PbTi2O6 (C2/m); py-sc-fermi, on r2SCAN's energies with HSE06's band edges; Fermi level at 300 K, above the valence-band top: 1.41 eV; log10 of the dissolved acceptor atoms per cm³: 20.0